compound & theory & acceptor transition level relative to the VBM [eV] \\
\hline
SiC (polytype 4H, dopant Al, dopant concentration 10^20.1/cm³, growth temp. 2050 °C, anion share 1) & HSE06 with charged-cell correction & 0.213 \\